First-principles data

Formula  Symmetry  Functional  Result
Cr3Mn3B8  Pmm2  r2SCAN  energy above the convex hull 71 meV/atom; cohesive energy 5.32 eV/atom; DOS at the Fermi level 0.41 per eV per atom; unrenormalized Sommerfeld coefficient γ0 13.7 mJ/(mol K²); mass density 5.99 g/cm³
PdCu6Au5  #71  r2SCAN  energy above the convex hull 0.0 meV/atom; cohesive energy 3.80 eV/atom; DOS at the Fermi level 0.24 per eV per atom; unrenormalized Sommerfeld coefficient γ0 6.8 mJ/(mol K²); mass density 14.26 g/cm³; formation enthalpy with spin-orbit coupling -0.101 eV/atom